Simulation summary

* C₁₂H₁₁CuIN₃S₂ (P1̄, No. 2): r²SCAN+rVV10 single-crystal elastic constant C24 -2.6 GPa, single-crystal elastic constant C25 -2.7 GPa, single-crystal elastic constant C26 0.6 GPa, single-crystal elastic constant C34 -2.9 GPa, single-crystal elastic constant C35 -2.0 GPa, single-crystal elastic constant C36 1.3 GPa